Computed values

r2SCAN+U gives BeV2O4 in #14 a total magnetic moment per formula unit of 4.00 μB.
DFT-r2SCAN gives Ta4Nb2FeNi2 in #140 a total magnetic moment per formula unit of 0.00 μB.
DFT-r2SCAN gives CaPb3 in #221 a total magnetic moment per formula unit of 0.00 μB.
DFT (LDA) gives Ca2IrGaO6 in #12 a total magnetic moment per formula unit of 0.00 μB.
DFT-r2SCAN gives Ti3O in P-31c a total magnetic moment per formula unit of 0.00 μB.
DFT-PBE gives perovskite GdCoO3 a total magnetic moment per formula unit of 0.00 μB.
SCAN gives HfMnAuRh in #216 (remark: another spin order may be lower) a total magnetic moment per formula unit of 4.70 μB.
r2SCAN+rVV10 gives Mg2CdTe3 in #9 a total magnetic moment per formula unit of 0.00 μB.
DFT-PBEsol gives Cs4CdFeF8 in Cmmm (remark: another spin order may be lower) a total magnetic moment per formula unit of 4.00 μB.
DFT-r2SCAN gives CaAgTe2 in C2 a total magnetic moment per formula unit of 0.00 μB.
DFT-r2SCAN gives C40 CrSi2 in #180 a total magnetic moment per formula unit of 0.00 μB.
r2SCAN+rVV10 predicts that wurtzite BeO has a total magnetic moment per formula unit of 0.00 μB.
DFT-HSE06 gives NbRe2Se2Te4 in P3m1 (remark: another spin order may be lower) a total magnetic moment per formula unit of 2.66 μB.
DFT-PBEsol gives GdPt3 in #221 (remark: other calculations of this phase find no net moment) a total magnetic moment per formula unit of 7.04 μB.
DFT-r2SCAN predicts that Nb2In2Pb13S3 in #187 has a total magnetic moment per formula unit of 0.00 μB.
DFT-PBE predicts that TaIrB in #62 has a total magnetic moment per formula unit of 0.00 μB.
DFT-r2SCAN gives HfNi15 in #123 a total magnetic moment per formula unit of 9.21 μB.
DFT-r2SCAN gives TaCuGe24Si32P6 in #1 a total magnetic moment per formula unit of 0.00 μB.
r2SCAN+rVV10 predicts that Mg2TiO2N in #139 has a total magnetic moment per formula unit of 0.00 μB.
r2SCANh predicts that Tl2MnBr6 in #225 (remark: another spin order may be lower) has a total magnetic moment per formula unit of 3.00 μB.
r2SCAN+U gives PbMg24Ni7O32 in #221 a total magnetic moment per formula unit of 2.00 μB.
DFT-r2SCAN gives Co3Cu5 in #166 (remark: the magnetic order is undecided) a total magnetic moment per formula unit of 5.39 μB.
DFT-PBE predicts that LaOsSi3 in I4mm has a total magnetic moment per formula unit of 0.00 μB.
vdW-DF2 predicts that VAu2 in #63 (remark: in its own antiferromagnetic order) has a total magnetic moment per formula unit of 0.00 μB.
r2SCAN+D3(BJ)-ATM gives VAlF5 in #71 a total magnetic moment per formula unit of 3.00 μB.
DFT-r2SCAN predicts that Al7Ta16AsO48 in Fmmm has a total magnetic moment per formula unit of 0.00 μB.
DFT-r2SCAN gives Mn3CrS4 in #15 a total magnetic moment per formula unit of 0.00 μB.
DFT (LDA) predicts that Zr3Pt6Fe2Co in C2/m (remark: another spin order may be lower) has a total magnetic moment per formula unit of 4.46 μB.
DFT-r2SCAN gives Sr3GeO in Pnma a total magnetic moment per formula unit of 0.00 μB.
LAK gives MgFe2O4 in Imma a total magnetic moment per formula unit of 0.00 μB.
MS1 predicts that cubic TiF3 has a total magnetic moment per formula unit of 1.0 μB.
r2SCAN+rVV10 predicts that GeVTe6 in #12 has a total magnetic moment per formula unit of 0.00 μB.